First-principles data

r2SCAN+rVV10 gives monoclinic AsSi (absolute temperature 600 K) a median group velocity vg of the heat carriers in the most thermally resistive direction of 0.87 km/s and a median heat-carrier lifetime in the least thermally conductive direction of 37 ps.

r2SCAN+rVV10 gives As3GeSi2 (C2/m, monoclinic) (absolute temperature 300 K) a median group velocity vg of the heat carriers in the most thermally resistive direction of 0.84 km/s and a median heat-carrier lifetime in the least thermally conductive direction of 77 ps.

r2SCAN gives As3Ca2CuZn2 (P63/mmc, hexagonal) (absolute temperature 300 K) a median speed of heat-carrying phonons along the highest-κ direction of 2.0 km/s and a κ-weighted median phonon lifetime for transport along the most conductive direction of 8.8 ps.

r2SCAN gives C2K2Pd (P-3m1, trigonal) (absolute temperature 300 K) a median speed of heat-carrying phonons along the highest-κ direction of 6.2 km/s.

r2SCAN+rVV10 gives ordered W0.25Mo0.75Te0.5S1.5 (P-6m2, hexagonal) (absolute temperature 600 K) a median speed of heat-carrying phonons along the highest-κ direction of 2.6 km/s and a κ-weighted median phonon lifetime for transport along the most conductive direction of 18 ps.

r2SCAN predicts that La2SnS5 (Pbam) (at 600 K) has a median speed of heat-carrying phonons along the highest-κ direction of 2.0 km/s and a κ-weighted median phonon lifetime for transport along the most conductive direction of 2.1 ps.

r2SCAN+rVV10 gives Ba2Sb2Zn (Cmc21, orthorhombic) (absolute temperature 300 K) a median group velocity vg of the heat carriers in the most thermally resistive direction of 1.4 km/s and a median heat-carrier lifetime in the least thermally conductive direction of 8.9 ps.

r2SCAN gives TmBi2O4Cl (P4/mmm) (at 600 K) a median speed of heat-carrying phonons along the highest-κ direction of 2.1 km/s and a κ-weighted median phonon lifetime for transport along the most conductive direction of 4.7 ps.

r2SCAN predicts that Y3ONS2 (C2/m) (at 300 K) has a median speed of heat-carrying phonons along the highest-κ direction of 2.2 km/s and a κ-weighted median phonon lifetime for transport along the most conductive direction of 14 ps.

r2SCAN predicts that F3Ga2O9P3 (P63/m, hexagonal) (absolute temperature 300 K) has a median speed of heat-carrying phonons along the highest-κ direction of 2.6 km/s and a κ-weighted median phonon lifetime for transport along the most conductive direction of 3.9 ps.

r2SCAN gives AuCuS (Cmcm, orthorhombic) (absolute temperature 300 K) a median group velocity vg of the heat carriers in the most thermally resistive direction of 1.0 km/s and a median heat-carrier lifetime in the least thermally conductive direction of 19 ps.

r2SCAN+rVV10 gives Rb2TiP2 (Ibam) (at 600 K) a median speed of heat-carrying phonons along the highest-κ direction of 3.3 km/s and a κ-weighted median phonon lifetime for transport along the most conductive direction of 0.95 ps.